## Be2 Mo1 Nb2 (P4/mbm)
r²SCAN results
net magnetic moment: 0.00 μB per formula unit

## Co4 Nb1 Ti1 (F-43m)
revPBE results
remark: doubtful: the cell isn't fully relaxed
net magnetic moment: 1.65 μB per formula unit